First-principles data

r2SCAN+rVV10 run on Tl3ScIn2Se6 (C2/m, monoclinic) finished: unit cell volume (Z = 2) = 635.8 Å³